Computed values

When P42/m PdS(001) on Fm-3m SnTe(100) is calculated with r2SCAN+rVV10 with HSE06 band edges, the valence band offset ΔEv (positive if lower in SnTe) is -1.32 eV and the conduction band offset ΔEc (positive if lower in SnTe) is -0.689 eV. When C24H18Cl4Mn2N12 (#2) is calculated with HSE06 hybrid DFT, the computed direct gap Eg^dir is 2.49 eV.